DFT results

With the Bethe-Salpeter equation (on r2SCAN's bands), we obtain for ordered Rb<sub>0.5</sub>Na<sub>0.5</sub>H (P4/nmm) a binding energy of the lowest singlet exciton by the Bethe-Salpeter equation of 1.131 eV, a height of the first bright exciton above the lowest singlet of 126 meV, a total oscillator strength of the first bright exciton of 4.48 per nm³, a best-polarised oscillator strength of the first bright exciton of 6.7 per nm³ and a height of the lowest singlet exciton above the lowest triplet of 554.9 meV.
With the Bethe-Salpeter equation (on r2SCAN's bands), we obtain for ilmenite-type NaNbO<sub>3</sub> (gap: HSE06) a binding energy of the lowest singlet exciton by the Bethe-Salpeter equation of 1.404 eV, a height of the first bright exciton above the lowest singlet of 148 meV, a separation of the lowest singlet from the first that isn't dark of 36 meV, a total oscillator strength of the first bright exciton of 0.47 per nm³, a best-polarised oscillator strength of the first bright exciton of 0.7 per nm³ and a height of the lowest singlet exciton above the lowest triplet of 236.8 meV.
With the Bethe-Salpeter equation (on r2SCAN's bands), we obtain for vacancy-ordered double perovskite Cs<sub>2</sub>SnCl<sub>6</sub> a binding energy of the lowest singlet exciton by the Bethe-Salpeter equation of 1.258 eV, a height of the first bright exciton above the lowest singlet of 468 meV, a separation of the lowest singlet from the first that isn't dark of 468 meV, a total oscillator strength of the first bright exciton of 0.87 per nm³, a best-polarised oscillator strength of the first bright exciton of 0.9 per nm³ and a height of the lowest singlet exciton above the lowest triplet of 227.4 meV.
With the Bethe-Salpeter equation (on r2SCAN's bands), we obtain for Ti<sub>2</sub>O<sub>3</sub>(OH)<sub>2</sub>·2H<sub>2</sub>O (C2/m) a binding energy of the lowest singlet exciton by the Bethe-Salpeter equation of 1.360 eV, a height of the first bright exciton above the lowest singlet of 83 meV, a separation of the lowest singlet from the first that isn't dark of 83 meV, a total oscillator strength of the first bright exciton of 1.37 per nm³, a best-polarised oscillator strength of the first bright exciton of 4.1 per nm³ and a height of the lowest singlet exciton above the lowest triplet of 260.4 meV.
With the Bethe-Salpeter equation (on r2SCAN's bands), we obtain for SrV2O6 (C2/m) (gap: HSE06) a binding energy of the lowest singlet exciton by the Bethe-Salpeter equation of 2.188 eV, a height of the first bright exciton above the lowest singlet of 412 meV, a separation of the lowest singlet from the first that isn't dark of 7 meV, a total oscillator strength of the first bright exciton of 0.13 per nm³, a best-polarised oscillator strength of the first bright exciton of 0.4 per nm³ and a height of the lowest singlet exciton above the lowest triplet of 170.2 meV.
With the Bethe-Salpeter equation (on r2SCAN's bands), we obtain for Li3HSe (P63/mmc) a binding energy of the lowest singlet exciton by the Bethe-Salpeter equation of 0.305 eV and a separation of the lowest singlet from the first that isn't dark of 0.000 meV.
Calculations on KP<sub>2</sub>N<sub>3</sub>F<sub>2</sub> (P31m) (gap: G0W0) with the Bethe-Salpeter equation (on r2SCAN's bands) yield a binding energy of the lowest singlet exciton by the Bethe-Salpeter equation of 1.657 eV, a height of the first bright exciton above the lowest singlet of 320 meV, a separation of the lowest singlet from the first that isn't dark of 320 meV, a total oscillator strength of the first bright exciton of 8.74 per nm³, a best-polarised oscillator strength of the first bright exciton of 13.1 per nm³ and a height of the lowest singlet exciton above the lowest triplet of 152.1 meV.
Calculations on Ti<sub>2</sub>O<sub>3</sub>(SO<sub>4</sub>) (Pna2<sub>1</sub>) with the Bethe-Salpeter equation (on r2SCAN's bands) yield a binding energy of the lowest singlet exciton by the Bethe-Salpeter equation of 1.523 eV, a height of the first bright exciton above the lowest singlet of 6 meV, a separation of the lowest singlet from the first that isn't dark of 0.000 meV, a total oscillator strength of the first bright exciton of 1.94 per nm³, a best-polarised oscillator strength of the first bright exciton of 5.8 per nm³ and a height of the lowest singlet exciton above the lowest triplet of 145.6 meV.